According to DFT (r2SCAN), TiB (Cmcm) has a crystallographic density Dx of 4.60 g/cm^3, a formation energy with respect to competing phases of 5 meV atom⁻¹, an E_coh of 6.33 eV/atom and a DOS at EF of 0.46 per eV per atom. Experimentally, TiB (Pnma) has a cohesive energy of 279 kcal/mol, or 6.05 eV per atom (298 K). Experimentally, TiB (orthorhombic, Pnma) has a density of 4.56 g/cm³ (theoretical (X-ray) density).